Cr3As in Pm-3n, No. 223 / DFT (r2SCAN) / logarithmic volume derivative of the magnetic moment: 3.04 / incompressibility K: 47.0 GPa
FeRh2Cu in Fm-3m, No. 225 / DFT (r2SCAN) / logarithmic volume derivative of the magnetic moment: 0.68 / incompressibility K: 211 GPa
FeTaO4 in Pnc2, No. 30 / r²SCAN+U / logarithmic volume derivative of the magnetic moment: 0.07 / incompressibility K: 207 GPa
Hf2CoCu in P4/mmm, No. 123 / DFT (r2SCAN) / logarithmic volume derivative of the magnetic moment: 1.82 / incompressibility K: 142 GPa
Fe3Al9Si in P6_3/mmc, No. 194 / DFT (r2SCAN) / logarithmic volume derivative of the magnetic moment: 3.92 / incompressibility K: 121 GPa
Ni4PtIn in F-43m, No. 216 / DFT (r2SCAN) / logarithmic volume derivative of the magnetic moment: 1.56 / incompressibility K: 196 GPa
BaCoAuP in P4/nmm, No. 129 / DFT (r2SCAN) / logarithmic volume derivative of the magnetic moment: 1.48 / incompressibility K: 73.4 GPa
Cr4RhPd in F-43m, No. 216 / DFT (r2SCAN) / logarithmic volume derivative of the magnetic moment: 1.99 / incompressibility K: 117 GPa